{"compound": "LuTiO3", "space_group": "Pnma, no. 62", "method": "r2SCAN+rVV10", "mass per unit volume [g/cm^3]": 8.13, "ΔE vs. competing phases [meV per atom]": 20, "E_coh [eV/atom]": 7.17}
{"compound": "ZrAg2Zn", "space_group": "Fm-3m, no. 225", "method": "DFT-r2SCAN", "mass per unit volume [g/cm^3]": 8.77, "ΔE vs. competing phases [meV per atom]": 91, "E_coh [eV/atom]": 3.31, "electronic DOS g(E_F) [per eV per atom]": 0.35}
{"compound": "Ti3Cu", "space_group": "P4/mmm", "method": "DFT-r2SCAN", "mass per unit volume [g/cm^3]": 5.48, "ΔE vs. competing phases [meV per atom]": 37, "E_coh [eV/atom]": 4.54, "electronic DOS g(E_F) [per eV per atom]": 0.72}
{"compound": "ZrMnRh2", "space_group": "Fm-3m, no. 225", "system": "nonmagnetic calculation", "method": "DFT-r2SCAN", "mass per unit volume [g/cm^3]": 9.70, "E_coh [eV/atom]": 4.91, "electronic DOS g(E_F) [per eV per atom]": 3.04}
{"compound": "NaLiGeO3", "space_group": "Cc", "method": "DFT-PBE", "mass per unit volume [g/cm^3]": 3.28, "ΔE vs. competing phases [meV per atom]": 42, "E_coh [eV/atom]": 4.46}
{"compound": "AuGa", "space_group": "Pnma, no. 62", "method": "DFT-r2SCAN", "mass per unit volume [g/cm^3]": 12.48, "ΔE vs. competing phases [meV per atom]": -19, "E_coh [eV/atom]": 3.35, "electronic DOS g(E_F) [per eV per atom]": 0.24}
{"compound": "LaB6", "space_group": "Pm-3m", "system": "+1% uniaxial strain along [001]", "method": "DFT-PBEsol", "mass per unit volume [g/cm^3]": 4.761, "mean distance to the closest neighbouring atom [Å]": 1.852, "shortest La nearest-neighbour distance [Å]": 3.036, "distance from lanthanum to the furthest atom in its first coordination sphere [Å]": 3.048, "average strain perpendicular to the loading direction [%]": -0.050, "experiment": "unstrained LaB6 (Pm-3m): density = 4.7 g/cm³"}
{"compound": "Zr5V2H13", "space_group": "I-4m2", "method": "DFT-r2SCAN", "mass per unit volume [g/cm^3]": 5.53, "ΔE vs. competing phases [meV per atom]": 35, "E_coh [eV/atom]": 3.91, "electronic DOS g(E_F) [per eV per atom]": 0.29}
{"compound": "La6UO12", "space_group": "R-3, no. 148", "method": "DFT-r2SCAN", "mass per unit volume [g/cm^3]": 6.62, "ΔE vs. competing phases [meV per atom]": -54, "E_coh [eV/atom]": 7.06}
{"compound": "NaZnF3", "space_group": "R3c, no. 161", "method": "DFT-r2SCAN", "mass per unit volume [g/cm^3]": 4.05, "ΔE vs. competing phases [meV per atom]": 11, "E_coh [eV/atom]": 3.80}
{"compound": "ZnSO4", "space_group": "I-4, no. 82", "method": "DFT-PBEsol", "mass per unit volume [g/cm^3]": 2.948, "mean distance to the closest neighbouring atom [Å]": 1.560, "length of lattice vector a [Å]": 4.927, "c-axis length [Å]": 7.493, "average Zn-site bond length (4 nearest neighbors) [Å]": 1.939, "experiment": "ZnSO4 (zinkosite, Pnma): density = 3.883 g/cm³ (298 K)"}
{"compound": "Ta3Nb4B2C6", "space_group": "P-6m2, no. 187", "method": "DFT-r2SCAN", "mass per unit volume [g/cm^3]": 10.37, "ΔE vs. competing phases [meV per atom]": 62, "E_coh [eV/atom]": 7.82, "electronic DOS g(E_F) [per eV per atom]": 0.33}
{"compound": "Mg3N2", "space_group": "R-3c, no. 167", "method": "DFT-r2SCAN", "mass per unit volume [g/cm^3]": 2.80, "ΔE vs. competing phases [meV per atom]": 56, "E_coh [eV/atom]": 3.81, "experiment": "Mg3N2 (Ia-3): cohesive energy = 439.58 kcal/mol, or 3.8124 eV per atom (0 K); Mg3N2 (body-centred cubic, Ia-3): density = 2.71 g/cm³"}
{"compound": "CsPrZnTe3", "space_group": "Cmcm, no. 63", "method": "DFT-r2SCAN", "mass per unit volume [g/cm^3]": 5.13, "ΔE vs. competing phases [meV per atom]": -5, "experiment": "density = 5.379 g/cm³ (orthorhombic, 153 K, calculated from X-ray cell)"}
{"compound": "MnV4O5", "space_group": "Cm, no. 8", "method": "r2SCAN+U", "mass per unit volume [g/cm^3]": 5.14, "ΔE vs. competing phases [meV per atom]": 158, "electronic DOS g(E_F) [per eV per atom]": 0.08}
{"compound": "VCr2Ge2", "space_group": "Pbcm, no. 57", "method": "DFT-r2SCAN", "mass per unit volume [g/cm^3]": 6.65, "E_coh [eV/atom]": 3.90, "electronic DOS g(E_F) [per eV per atom]": 0.29}
{"compound": "GeSb2Se4", "space_group": "R-3m, no. 166", "method": "r2SCAN+rVV10", "mass per unit volume [g/cm^3]": 5.85, "ΔE vs. competing phases [meV per atom]": 30, "E_coh [eV/atom]": 3.17}
{"compound": "Pd5Cl14", "space_group": "P-1", "method": "r2SCAN+rVV10", "mass per unit volume [g/cm^3]": 3.86, "ΔE vs. competing phases [meV per atom]": 14, "E_coh [eV/atom]": 2.79}
{"compound": "Ba8Ni", "space_group": "P-6m2, no. 187", "method": "DFT-r2SCAN", "mass per unit volume [g/cm^3]": 3.65, "E_coh [eV/atom]": 2.34, "electronic DOS g(E_F) [per eV per atom]": 0.73}
{"compound": "perovskite KMgF3", "method": "DFT (LDA)", "mass per unit volume [g/cm^3]": 3.35, "experiment": "density = 3.15 g/cm³ (perovskite, single crystal, 293 K, bulk density)"}
{"compound": "RbFeO2", "space_group": "I-4, no. 82", "method": "r2SCAN+U", "mass per unit volume [g/cm^3]": 4.37}
{"compound": "CsSnF3", "space_group": "R3m, no. 160", "method": "DFT (LDA)", "mass per unit volume [g/cm^3]": 5.08}
{"compound": "Li3BiO4", "space_group": "P2/c, no. 13", "method": "DFT-PBE", "mass per unit volume [g/cm^3]": 5.73, "ΔE vs. competing phases [meV per atom]": -30, "E_coh [eV/atom]": 4.01}
{"compound": "K2LiInAs2", "space_group": "Cmce, no. 64", "method": "DFT-r2SCAN", "mass per unit volume [g/cm^3]": 3.61, "ΔE vs. competing phases [meV per atom]": -73, "E_coh [eV/atom]": 2.63}